First-principles data

Task: estimate the r²SCAN+rVV10 result for K2ZrSnTe4 (Pbcm, orthorhombic).
Answer: unit cell volume 1090 Å³ and number of atoms in the cell 32

Task: estimate the DFT (r2SCAN) result for Mn2Co2HfZrSi4 (C222, orthorhombic).
Answer: unit cell volume 272.3 Å³ and number of atoms in the cell 20

Q: What does MS1 give for CsRbLi2Cl4 (Amm2, orthorhombic)?
A: The unit cell volume is 459.9 Å³ and the number of formula units Z is 2.

Task: estimate the hybrid DFT (HSE06) result for SrLa2Re4O12 (Pmm2, orthorhombic).
Answer: unit cell volume 243.4 Å³ and number of formula units Z 1

Q: What does hybrid DFT (HSE06) give for Ta3VMo2 (P4/mmm)?
A: The unit cell volume is 97.47 Å³ and the number of formula units Z is 1.

Q: What does DFT (r2SCAN) give for Zr5Cd2C3 (R-3m, rhombohedral)?
A: The unit cell volume (hexagonal axes) is 520.3 Å³, the number of formula units Z is 3 and the volume per atom is 17.34 Å³.

Q: What does SevenNet-0 (machine-learned potential) give for Ca2IrO3 (Immm)?
A: The unit cell volume is 164.0 Å³ and the number of formula units Z is 2.

Q: What does PET-OMat-S (machine-learned potential) give for PtCu3Al6 (P3m1, trigonal)?
A: The unit cell volume is 153.1 Å³, the number of formula units Z is 1 and the volume per atom is 15.31 Å³.

Q: What does hybrid DFT (HSE06) give for Li4HF3 (Pm-3m, cubic)?
A: The unit cell volume (Z = 1) is 64.60 Å³.

Q: What does rVV10 give for CuAu3F8 (C2/m, monoclinic)?
A: The unit cell volume (Z = 2) is 357.0 Å³.

Task: estimate the DFT (PBEsol) result for NbVSi2 (Immm, orthorhombic).
Answer: unit cell volume 112.7 Å³ and number of formula units Z 2

Task: estimate the DFT (PBEsol) result for TaMoC2 (P-6m2, hexagonal).
Answer: unit cell volume 42.82 Å³ and number of atoms in the cell 4

Q: What does SCAN+rVV10 give for InAsS4 (I-4, tetragonal)?
A: The unit cell volume (Z = 2) is 302.0 Å³.

Q: What does hybrid DFT (HSE06) give for CdZn5S4Se2 (P3m1, trigonal)?
A: The unit cell volume is 262.6 Å³ and the number of atoms in the cell is 12.

Task: estimate the PET-OMat-S (machine-learned potential) result for rutile CrO2.
Answer: unit cell volume 59.92 Å³ and number of atoms in the cell 6

Task: estimate the DFT (PBEsol) result for Al2InBi3 (P6/mmm, hexagonal).
Answer: unit cell volume (6 atoms) 160.0 Å³ and volume per atom 26.66 Å³